DFT-r2SCAN gives NaCu2HgF8 (I422) a unit-cell volume of 297.1 Å³, a number of formula units Z of 2 and a volume per atom of 12.38 Å³.
DFT-r2SCAN gives Ba3Pt2Zn (Pnma) a unit-cell volume (24 atoms) of 755.3 Å³.
Tersoff (force field) predicts that β-gallium(III) nitride has a cell volume V (Z = 4) of 91.04 Å³.
DFT-r2SCAN gives ordered In0.8Al0.2Sb (Imm2) a volume of the conventional unit cell of 679.0 Å³ and a number of atoms in the cell of 20.
DFT-PBE gives LuBO3 (P212121) a unit cell volume (Z = 4) of 202.6 Å³.
PET-MAD-S 1.6 (machine-learned potential) predicts that BaCdGaGe2 (I-4m2) (remark: doubtful: it relaxed to a cell whose proportions differ from the given one's by over 8%) has a unit cell volume of 243.3 Å³, a number of atoms in the cell of 10 and a volume per atom of 24.33 Å³.
r2SCAN+U predicts that LaMoF6 (C2/m) has a conventional cell volume (16 atoms) of 228.2 Å³.
PET-MAD-S 1.6 (machine-learned potential) gives BeCd2Te2Se (Cm) a unit cell volume (24 atoms) of 691.0 Å³ and a volume per atom of 28.79 Å³.